Computed values

According to HSE06, La3YIn2Se3S3 in Cm has a volume per atom of 27.5 Å³/atom.